Computed values

| Compound | Space group | System | Method | Cubic anharmonic force as a percentage of the harmonic force at classical thermal displacements | Four-phonon percentage of the total scattering rate of heat-carrying phonons | Percent of lattice heat conduction due to interband phonon tunneling |
|---|---|---|---|---|---|---|
| ZrAsO₄F | C2/m, no. 12 | at 300 K | DFT (r2SCAN) | 14 | 14 | 10 |